At the band alignment in G0W0 (on r²SCAN's bands) level, the (110) surface of Ba(ClO3)2·H2O [C2/c] (remark: about 0.3 eV more on a face of like energy) shows an E_vac − E_VBM (G0W0, lowest-energy surface) of 9.42 eV and an E_vac − E_CBM (G0W0, most stable face) of 0.33 eV.